crystal & symmetry & case & functional & size of cubic forces relative to harmonic forces in per cent for classical thermal motion & % of heat-carrying phonon scattering from 4ph processes & percentage of κ$_{lat}$ carried by phonon coherences \\
\hline
K2Hf2O5 & Pnna & at 300 K & r²SCAN & 16 & 8 & 28 \\
Cu$_4$Y$_4$K$_2$Se$_9$ & No. 12 & at 300 kelvin & r²SCAN & 22 & 12 & 18 \\
CdCe$_2$O$_2$Se$_2$ & No. 137 & at 600 kelvin & r²SCAN & 26 & 14 & 9 \\
Ta$_2$InBiO$_8$ & No. 2 & at 300 kelvin & r²SCAN & 14 & 13 & 27 \\